First-principles data

HSE06 with charge correction, and PBE+U band edges corrected to HSE06 gives Hg in Al17Ga13In6N36 a luminescence energy of 2.11 eV.